Calculated properties

* Zr3GeSn2 (P3m1, trigonal): r²SCAN unit-cell volume (Z = 1) 153.9 Å³
* arsenic monoselenide (AsSe) (R-3m, rhombohedral): rVV10 cell volume V (hexagonal axes, Z = 3) 137.4 Å³, volume per atom 22.90 Å³
* Zr6Se3S (Amm2, orthorhombic): rVV10 unit-cell volume 438.5 Å³, number of formula units Z 2
* fluorite-type cobalt disilicide (Fm-3m, cubic): GAM conventional cell volume 146.1 Å³, number of formula units Z 4
* ZrHfCa2N4 (R-3m, rhombohedral): r²SCAN unit cell volume (hexagonal axes, 24 atoms) 315.1 Å³, volume per atom 13.13 Å³
* face-centered cubic tantalum: r2SCAN+rVV10 volume of the unit cell (4 atoms) 74.26 Å³
* SnZrBa2O6 (Fm-3m, cubic): GGA-PBEsol volume of the conventional unit cell 571.1 Å³, number of atoms in the cell 40, volume per atom 14.28 Å³
* Co2CuFeLa4Ge8 (Cm, monoclinic): GGA-PBEsol unit cell volume 605.0 Å³, number of formula units Z 2, volume per atom 18.91 Å³
* B2 TiNi (Pm-3m): r2SCAN+rVV10 volume of the unit cell 26.46 Å³, number of formula units Z 1, volume per atom 13.23 Å³
* LaZnAsN (R3m): GGA-PBEsol unit-cell volume (hexagonal axes, 12 atoms) 241.0 Å³
* bcc selenium hexafluoride (Im-3m, cubic): r2SCAN+rVV10 unit cell volume (14 atoms) 211.0 Å³, volume per atom 15.07 Å³
* β-cristobalite silica (I-42d, tetragonal): mBEEF unit cell volume (Z = 4) 182.8 Å³